Simulation summary

NbTaC2 (P3m1) by PBEsol → unit cell volume 220.3 Å³, number of formula units Z 4